Calculated properties

We ran DFT (r2SCAN) on rock-salt calcium monotelluride (Fm-3m) and found that its modulus of rigidity is 26 GPa and its E-modulus is 65 GPa.
When A15 trivanadium silicide is calculated with DFT (r2SCAN), the modulus of rigidity is 86 GPa.
When Sr2Pd4AuGa3 (P-4m2) is calculated with DFT (r2SCAN), the modulus of rigidity is 14.8 GPa, the E-modulus is 42.0 GPa, the Poisson coefficient is 0.42, the calculated density is 8.25 g cm⁻³, the bulk modulus B is 87.0 GPa and the A^U is 0.92.
We ran DFT (r2SCAN) on Sr2Pt2Al (Fdd2) and found that its modulus of rigidity is 32.4 GPa, its E-modulus is 83.9 GPa, its Poisson coefficient is 0.30, its calculated density is 8.17 g cm⁻³, its bulk modulus B is 67.8 GPa and its A^U is 0.16.